rev-vdW-DF2 run on iridium diselenide (IrSe₂) (#166) finished: unit cell volume (hexagonal axes) = 192.2 Å³, number of atoms in the cell = 9
SevenNet-l3i5 (machine-learned potential) run on TaBiV₂O₁₀ (#75) finished: unit cell volume = 204.3 Å³, number of atoms in the cell = 14
AM05 run on ordered In₀.₂₅Al₀.₅Ga₀.₂₅P₀.₇₅As₀.₂₅ (#38) finished: unit cell volume = 360.7 Å³, number of atoms in the cell = 16
WC run on MnPt₃ (#123) (remark: not the ground state) finished: unit cell volume (Z = 1) = 58.65 Å³
MS2 run on high-temperature Ru₂Ge₃ finished: unit cell volume (20 atoms) = 299.0 Å³
DFT (r2SCAN) run on cubic perovskite barium ruthenate (remark: doubtful) finished: unit cell volume = 65.01 Å³, number of atoms in the cell = 5
DFT (r2SCAN) run on ScAl₂Sn (#139) finished: unit cell volume = 154.6 Å³, number of atoms in the cell = 8
DFT (r2SCAN) run on NdScO3 (Pnma) finished: unit cell volume (20 atoms) = 259.2 Å³, volume per atom = 12.96 Å³